Crystal & Space group & Method & Result \\
\hline
Mo4WFe5Sr10O30 & P-1, No. 2 & HSE06 & magnitude of the largest Fe magnetic moment within atomic spheres 3.96 μ_B; magnitude of the largest Mo magnetic moment within atomic spheres 0.45 μ_B; magnitude of the largest O magnetic moment within atomic spheres 0.13 μ_B \\
WCoSrBaO6 & R3m, No. 160 & HSE06 & magnitude of the largest Co magnetic moment within atomic spheres 2.65 μ_B \\
WSrF6 & R-3, No. 148 & HSE06 & magnitude of the largest W magnetic moment within atomic spheres 0.96 μ_B \\
VOF2 & P1 & HSE06 & magnitude of the largest V magnetic moment within atomic spheres 0.77 μ_B; magnitude of the largest O magnetic moment within atomic spheres 0.13 μ_B \\